Computed values

RuYO$_4$(001) surface [P2$_1$/c], terminated by RuO over O, from the bulk band edges; HSE; surface electron affinity: 5.1 eV
α-tin monoxide; r²SCAN; density: 6.25 g/cm³; cohesive energy: 4.41 eV/atom [expt.: density 6.45 g/cm³ (given as specific gravity), cohesive energy 837.1 kJ/mol, or 4.338 eV per atom (enthalpy of atomisation at 298.15 K)]